Computed values

According to DFT (r2SCAN), Mg6PtSn2 (Immm) has an E_hull of 72 meV per atom, a cohesive energy per atom of 2.84 eV per atom, a density of states at the Fermi level of 0.42 per eV per atom, a bare Sommerfeld coefficient of 8.82 mJ/(mol K²), a mass per unit volume of 4.45 g/cc and a SOC-corrected formation energy of -0.344 eV per atom.

According to r²SCAN+rVV10, rhombohedral Y8GeP3Te4 (R-3m) has an E_hull of 9 meV per atom, a cohesive energy per atom of 5.45 eV per atom, a density of states at the Fermi level of 0.34 per eV per atom, a bare Sommerfeld coefficient of 12.8 mJ/(mol K²), a mass per unit volume of 5.52 g/cc and a SOC-corrected formation energy of -1.725 eV per atom.